First-principles data

According to HSEsol, Ca$_3$BiO$_3$Br$_3$ (R3m) has a theoretical lowest direct bandgap of 5.43 eV, a ρ$_{calc}$ of 4.92 g/cc and an energy above the lowest-energy combination of other phases of -20 meV per atom.
According to hybrid DFT (HSE06), NaSrSb (P4/nmm) has a theoretical lowest direct bandgap of 1.56 eV.
At the hybrid DFT (HSE06) level, Sr$_2$H$_2$IBr (P4mm) shows a theoretical lowest direct bandgap of 4.52 eV and a theoretical E$_g$ (with SOC) of 4.34 eV.
At the DFT (r2SCAN) level, scheelite-type LiBiF$_4$ shows a theoretical lowest direct bandgap of 5.63 eV.
According to hybrid DFT (HSE06), BaCaZr$_2$O$_6$ (Cmcm) has a theoretical lowest direct bandgap of 5.03 eV.
According to hybrid DFT (HSE06), PrLuO$_3$ perovskite (remark: 4f levels left out) has a theoretical lowest direct bandgap of 6.17 eV.
According to hybrid DFT (HSE06), K2SnH2S3 (P1) has a theoretical lowest direct bandgap of 2.90 eV.
According to hybrid DFT (HSE06), half-Heusler GdNiBi has a theoretical lowest direct bandgap of 1.21 eV.